Simulation summary

We ran rev-vdW-DF2 on MoPbO2 (space group P3m1) and found that its density of states within about 0.2 eV of the Fermi level is 0.469 states/eV per atom and its mean Fermi velocity is 4.962 10⁵ m/s.
We ran HSE06 on Cu3PO4 (space group #215) and found that its calculated least direct gap is 1.99 eV, its calculated band gap with spin-orbit coupling is 1.15 eV and its calculated least direct gap with spin-orbit coupling is 1.93 eV.
When Ag2SiSe3 (space group Cc) is calculated with HSE06, the calculated least direct gap is 2.19 eV and the calculated band gap with spin-orbit coupling is 1.98 eV.
When MgGe2VO6 (space group P21/c) is calculated with r²SCAN+U, the quadrupole coupling size (V) is 1.13 MHz and the highest NQR line (V) is 0.223 MHz.
We ran HSE06 + SOC on alpha-TiNBr (space group Pmmn) and found that its undoped Seebeck coefficient (a, 900 K) is 82 μV/K and its undoped Seebeck coefficient (b, 900 K) is 53 μV/K.
When a substitutional Au impurity at the Zr site in ZrO2 glass (mean over sites, Fermi level at the valence band's top, against fcc Au and ω-Zr) is calculated with r2SCAN (remark: the same calculation in HSE06 failed its lab check; a learned potential made the glass), the formation energy (charge 0) is 12.49 eV, the formation energy (charge -1) is 13.06 eV, the formation energy (charge -2) is 15.31 eV and the formation energy (charge -3) is 17.09 eV.
We ran r2SCAN on Ti4N3 (space group R-3m) and found that its permittivity at 633 nm (ε1) is -7.2 and its permittivity at 633 nm (ε2) is 15.
We ran r2SCAN on SrCu5Zn7 (space group #44) and found that its interband ε2 (0.5 eV) is 140, its interband ε2 (0.75 eV) is 83, its interband ε2 (1 eV) is 56, its interband ε2 (1.25 eV) is 31, its interband ε2 (1.5 eV) is 18 and its interband ε2 (2 eV) is 12.